Calculated properties

La3Pt in Pnma / r2SCAN / conventional cell volume: 515.5 Å³ / number of atoms in the cell: 16
ordered KAl0.5In0.5Te2 in I-42m / PBE+D3(BJ) / conventional cell volume (16 atoms): 517.7 Å³ / volume per atom: 32.36 Å³